Simulation summary

According to r2SCAN+rVV10, SbAsP$_{2}$ [Cm] (300 K) has a median speed of heat-carrying phonons along the lowest-κ direction of 1.4 km/s and a median phonon lifetime (heat-carrying modes, minimum-κ direction) of 42 ps.

According to r2SCAN, LaPS [Pnma] (at 600 K) has a median v$_{g}$ (heat carriers, highest-κ direction) of 2.0 km/s and a median lifetime of the phonons responsible for heat conduction along the easiest heat-flow direction of 5.4 ps.

According to r2SCAN, SrAs2O6 [P-31m] (at 300 K) has a median speed of heat-carrying phonons along the lowest-κ direction of 2.1 km/s and a median phonon lifetime (heat-carrying modes, minimum-κ direction) of 13 ps.

At the r2SCAN level, LaPaN$_{2}$Te [I4mm] (300 K) shows a median speed of heat-carrying phonons along the lowest-κ direction of 1.8 km/s and a median phonon lifetime (heat-carrying modes, minimum-κ direction) of 19 ps.

According to r2SCAN, SrPt(BO3)2 [R-3] (at 600 K) has a median speed of heat-carrying phonons along the lowest-κ direction of 2.0 km/s and a median phonon lifetime (heat-carrying modes, minimum-κ direction) of 9.5 ps.

At the r2SCAN+rVV10 level, RbMg$_{4}$Sb$_{3}$ [P4/mmm] (300 K) shows a median speed of heat-carrying phonons along the lowest-κ direction of 1.4 km/s and a median phonon lifetime (heat-carrying modes, minimum-κ direction) of 30 ps.

According to r2SCAN+rVV10, Tl2CdSnTe4 [I-42m] (at 300 K) has a median v$_{g}$ (heat carriers, highest-κ direction) of 0.98 km/s and a median lifetime of the phonons responsible for heat conduction along the easiest heat-flow direction of 2.7 ps.

According to r2SCAN, CuO [I4/m] (300 K) has a median speed of heat-carrying phonons along the lowest-κ direction of 2.3 km/s and a median phonon lifetime (heat-carrying modes, minimum-κ direction) of 53 ps.

According to r2SCAN, LaCr$_{4}$Se$_{8}$ [R-3m] (600 K) has a median speed of heat-carrying phonons along the lowest-κ direction of 1.3 km/s and a median phonon lifetime (heat-carrying modes, minimum-κ direction) of 11 ps.

According to r2SCAN, Ba2SrB6O12 [R-3c] (at 300 K) has a median phonon group velocity (heat-carrying modes) of 2.6 km/s.

At the r2SCAN level, PrV$_{2}$O$_{6}$(IO$_{3}$) [Pbcm] (600 K) shows a median v$_{g}$ (heat carriers, highest-κ direction) of 1.9 km/s and a median lifetime of the phonons responsible for heat conduction along the easiest heat-flow direction of 0.57 ps.

According to r2SCAN+rVV10, KPdPS$_{4}$ [P4$_{2}$/mnm] (300 K) has a median speed of heat-carrying phonons along the lowest-κ direction of 1.1 km/s and a median phonon lifetime (heat-carrying modes, minimum-κ direction) of 9.5 ps.

According to r2SCAN, BiVO4 [Pbcn] (at 300 K) has a median v$_{g}$ (heat carriers, highest-κ direction) of 1.5 km/s and a median lifetime of the phonons responsible for heat conduction along the easiest heat-flow direction of 0.63 ps.

According to r2SCAN, Ta$_{2}$O$_{5}$ [C2/m] (600 K) has a median speed of heat-carrying phonons along the lowest-κ direction of 2.9 km/s and a median phonon lifetime (heat-carrying modes, minimum-κ direction) of 2.2 ps.

At the r2SCAN level, gamma-CuMoO$_{4}$ (600 K) shows a median v$_{g}$ (heat carriers, highest-κ direction) of 2.0 km/s and a median lifetime of the phonons responsible for heat conduction along the easiest heat-flow direction of 3.5 ps.

At the r2SCAN+U+rVV10 level, MoBr$_{3}$ [P6$_{3}$/mcm] (300 K) shows a median v$_{g}$ (heat carriers, highest-κ direction) of 2.8 km/s and a median lifetime of the phonons responsible for heat conduction along the easiest heat-flow direction of 11 ps.

At the r2SCAN+rVV10 level, MnSnSe$_{4}$ [P2/m] (600 K) shows a median speed of heat-carrying phonons along the lowest-κ direction of 1.2 km/s and a median phonon lifetime (heat-carrying modes, minimum-κ direction) of 26 ps.

According to r2SCAN+rVV10, KSnAsS$_{5}$ [Pbam] (300 K) has a median speed of heat-carrying phonons along the lowest-κ direction of 1.5 km/s and a median phonon lifetime (heat-carrying modes, minimum-κ direction) of 4.4 ps.

At the r2SCAN+U level, AgMnO$_{2}$ [C2/m] (300 K) shows a median v$_{g}$ (heat carriers, highest-κ direction) of 3.3 km/s and a median lifetime of the phonons responsible for heat conduction along the easiest heat-flow direction of 8.6 ps.

According to r2SCAN, KNaSi$_{2}$O$_{5}$ [P2$_{1}$/c] (600 K) has a median v$_{g}$ (heat carriers, highest-κ direction) of 2.4 km/s and a median lifetime of the phonons responsible for heat conduction along the easiest heat-flow direction of 0.39 ps.

According to r2SCAN+rVV10, CsCd$_{4}$As$_{3}$ [P4/mmm] (300 K) has a median speed of heat-carrying phonons along the lowest-κ direction of 1.0 km/s and a median phonon lifetime (heat-carrying modes, minimum-κ direction) of 18 ps.

According to r2SCAN+rVV10, SbOSe [C2] (300 K) has a median v$_{g}$ (heat carriers, highest-κ direction) of 1.4 km/s and a median lifetime of the phonons responsible for heat conduction along the easiest heat-flow direction of 6.1 ps.

According to r2SCAN+rVV10, 2H-WS$_{2}$ [P6$_{3}$/mmc] (300 K) has a median v$_{g}$ (heat carriers, highest-κ direction) of 2.5 km/s and a median lifetime of the phonons responsible for heat conduction along the easiest heat-flow direction of 73 ps.

At the r2SCAN+U level, VMoO$_{5}$ [Cm] (600 K) shows a median speed of heat-carrying phonons along the lowest-κ direction of 2.1 km/s and a median phonon lifetime (heat-carrying modes, minimum-κ direction) of 5.4 ps.